Computed values

## PbMg3SeTe3 in Pmm2
PET-MAD-S 1.6 (machine-learned potential) results
unit-cell volume (Z = 1): 280.0 Å³

## tetragonal V2W7N10 in P4/mbm
DFT-r2SCAN results
cell volume V (Z = 2): 412.7 Å³

## TmCuGa in Imm2
DFT-r2SCAN results
unit cell volume: 647.6 Å³
number of atoms in the cell: 36

## Ta3V in Pnnm
DFT-r2SCAN results
unit cell volume (Z = 14): 964.9 Å³

## rhombohedral La3AsO6 in R-3
SCAN+rVV10 results
unit-cell volume (hexagonal axes, Z = 6): 990.7 Å³

## Mg7Ag in Fm-3m
DFT-r2SCAN results
conventional cell volume: 681.9 Å³
number of atoms in the cell: 32
volume per atom: 21.31 Å³

## rhombohedral Cr3ReSi4 in R3
DFT-PBE results
remark: doubtful
cell volume (hexagonal axes, Z = 3): 303.4 Å³

## tetragonal HoOsGeH in P4/nmm
DFT-HSE06 results
volume of the conventional unit cell: 119.1 Å³
number of atoms in the cell: 8